{"formula": "LaTi2TaO8", "sg": "I-4m2", "xc": "PET-OMat-S+D3(BJ) (machine-learned potential)", "unit cell volume [Å³]": 316.7, "number of formula units Z": 2}